formula, theory, result
trigonal palladium thiophosphate (0001)/orthorhombic strontium zinc oxide (001) junction, r2SCAN+rVV10 with HSE06 band edges, valence-band offset (Pd3P2S8 minus SrZnO2) -0.992 eV; conduction-band offset (Pd3P2S8 minus SrZnO2) -2.32 eV
orthorhombic iron diphosphide (101)/orthorhombic cobalt sulfarsenide (010) junction, r2SCAN+rVV10 with HSE06 band edges, valence-band offset (FeP2 minus CoAsS) 0.23 eV; conduction-band offset (FeP2 minus CoAsS) 0.06 eV
cubic boron arsenide (110)/hexagonal cadmium selenide (11-20) junction, r2SCAN+rVV10 with HSE06 band edges, valence-band offset (BAs minus CdSe) 0.191 eV; conduction-band offset (BAs minus CdSe) 0.488 eV
orthorhombic bismuth tantalate (110)/orthorhombic magnesium silicon nitride (100) junction, r2SCAN+rVV10 with HSE06 band edges, valence-band offset (BiTaO4 minus MgSiN2) -1.61 eV; conduction-band offset (BiTaO4 minus MgSiN2) -2.99 eV
Amm2 BaTiO3(010) on R-3c AlF3(10-14), r2SCAN+rVV10 with HSE06 band edges, valence-band offset (BaTiO3 minus AlF3) 3.96 eV; conduction-band offset (BaTiO3 minus AlF3) -3.27 eV
hexagonal molybdenum disulfide (0001)/orthorhombic aluminum tetraoxycarbide (010) junction, r2SCAN+rVV10 with HSE06 band edges, valence-band offset (MoS2 minus Al4CO4) 2.75 eV; conduction-band offset (MoS2 minus Al4CO4) -1.01 eV
tetragonal yttrium orthovanadate (110)/cubic scandium nitride (100) junction, r2SCAN+rVV10 with HSE06 band edges, valence-band offset (YVO4 minus ScN) -3.97 eV; conduction-band offset (YVO4 minus ScN) -0.438 eV
hexagonal gallium nitride (10-10)/tetragonal tin dioxide (110) junction, r2SCAN+rVV10 with HSE06 band edges, valence-band offset (GaN minus SnO2) 1.62 eV; conduction-band offset (GaN minus SnO2) 1.97 eV